## TiAgCu4 intermetallic (No. 216)
PBEsol results
lowest Γ-point phonon frequency excluding acoustic modes (imaginary reported as negative): 94.86 cm⁻¹